formula	space group	theory	conduction-band density of states mass from G₀W₀ [m_e]
AgTaO3	R-3c	G0W0@r2SCAN, with spin-orbit coupling where it matters, at 300 K	1.80